Computed values

compound  space group  method  remark  net magnetic moment [μB/formula unit]
cubic Zr₆NbN₈  P4₃32  r2SCAN  -  0.00
tetragonal ZnSbO₂Cl  P4mm  r2SCAN+D4  -  0.00
Sr2SF2  I4/mmm  r2SCAN+rVV10  -  0.00
rhombohedral Co₃NiCu₆  R3m  r2SCAN  the magnetic order is undecided  0.00
triclinic Mg₁₇RuMo₆O₃₆  P1  HSE06  -  0.00
tetragonal Ni₉Ge  P4/mmm  r2SCAN  the magnetic order is undecided  5.05
UPdSb2  P4/nmm  HSE12  -  0.00
tetragonal CaHo₂MgSe₄  I4/mmm  r2SCAN  4f moments left out  0.00
trigonal LaCuZnAs₂  P3m1  r2SCAN+rVV10  -  0.00
monoclinic Zr₂CO  C2/c  r2SCAN  -  0.00
monoclinic vanadium sesquisulfide  P2₁/m  r2SCAN  -  0.00
GeTiTe3  R-3  rMS-RPBEl  another spin order may be lower  0.53